Simulation summary

MgSb2O6 (P42/mnm), (100) surface, 7.1 Å film / PBE / surface energy 1.06 J/m²
MgCu2-type YPt₂(110) surface / PBE / surface energy 1.39 J/m²
orthorhombic ThRhGe(101) surface (Pnma) / r2SCAN / surface energy 1.10 J/m²
tetragonal La₃Ni₄Si₄(001) surface (I4/mmm), no spin / r2SCAN+rVV10 / surface energy 0.58 J/m²
hexagonal tantalum nitride(101̄0) surface (P6̄2m), 15.0 Å film / PBEsol / surface energy 3.70 J/m²
orthorhombic PdNiGeSi(100) surface (Pmn2₁), 5.0 Å film / MACE-MPA-0 (machine-learned potential) / surface energy 1.30 J/m²
C16 Zr₂Rh(101) surface, 10.5 Å film / MACE-MPA-0 (machine-learned potential) / surface energy 1.65 J/m²
rhombohedral ScNbC₂(112̄0) surface (R3̄m), 4.8 Å film / PBEsol / surface energy 3.41 J/m²
TiRhCoAl (P4mm), (110) surface, 6.4 Å film / MACE-MPA-0 (machine-learned potential) / surface energy 1.83 J/m²
orthorhombic Ca₂Pd₂Ag(101) surface (Immm) / r2SCAN / surface energy 0.99 J/m²
orthorhombic CsBaGaTe₃(041) surface (Cmcm) / r2SCAN+rVV10 (remark: may be polar) / surface energy 0.33 J/m²
PtBe (P4/mmm), (102) surface / PBE / surface energy 1.73 J/m²